Simulation summary

| formula | symmetry | system | functional | remark | magnetic moment [μB/atom] |
|---|---|---|---|---|---|
| tetragonal Ge2Mn2Yb | I4/mmm, no. 139 | (001)-plane biaxial strain: +0.8% | DFT (r2SCAN) | not the ground state; 4f moments left out | 1.5 |
| Ba2La2MgTiO8 | Cmmm | - | hybrid DFT (HSE06) | - | 0.0 |
| Bi3SbTe6 | P21/m | - | r²SCAN+rVV10 | - | 0.0 |
| monoclinic Ag2MnSb2Se6 | C2/m, no. 12 | fixed Ag2Sb2MnS6 cell | r²SCAN+rVV10 | - | 0.4 |
| monoclinic MgPd3Sn | C2/c, no. 15 | - | DFT (r2SCAN) | - | 0.0 |
| cubic MnRu2V | Fm-3m, no. 225 | - | DFT (r2SCAN) | - | 1.0 |
| monoclinic Ga2Na3NiO6 | C2/m, no. 12 | - | r²SCAN+U | - | 0.0 |
| tetragonal As4Si11 | P-4m2, no. 115 | - | DFT (r2SCAN) | - | 0.0 |